crystal; space group; system; theory; remark; result
La2BiO5; C2; -; r2SCAN meta-GGA; -; electron band mass 1.10 mₑ
Ni2Te3; R-3c; -; r2SCAN meta-GGA; -; "interband contribution to ε_2 at 3 eV 10; interband contribution to ε_2 at 5 eV 5.1"
zinc indium telluride (ZnIn2Te4); I-42m; -; r2SCAN+rVV10; -; net spin moment 0.00 μ_B/atom
Cu3Mo2O8(OH)2; P21/c; -; r2SCAN meta-GGA; -; magnetization 0.056 T
ordered ZrSnS3.5Se0.5; Pm; neutral Zr_i defect, 24-atom supercell, elemental reference states; HSE06+D3(BJ); doubtful: it includes the strain energy of another functional's geometry; formation enthalpy -3.41 eV
CaBeSn2As4; I-4; -; r2SCAN+rVV10; -; net spin moment 0.00 μ_B/atom
film of cubic BaMoO3(100) on sulvanite-type Cu3VSe4(100); -; -; r2SCAN+rVV10; -; shortest interatomic distance across the interface 1.85 Å
Mn6NiGaN2; Fm-3m; -; r2SCAN meta-GGA; -; "interband contribution to ε_2 at 3 eV 13; interband contribution to ε_2 at 5 eV 9.0"